First-principles data

Task: estimate the PBE result for cubic RuCoNiAl (No. 216).
Answer: unit cell volume (16 atoms) 197.5 Å³